At the DFT-PBEsol level, RbKZn2Sb2 (P-3m1) shows a conventional cell volume of 189.9 Å³ and a number of formula units Z of 1.
According to PET-OMat-S (machine-learned potential), BaZn2Sb2 (P4/nmm) has a cell volume (10 atoms) of 274.2 Å³.